DFT-r2SCAN predicts that Sr5Rh2Sb (I4/mcm) has a magnetization of 0.027 T and a spin polarisation P(EF) of 22 %.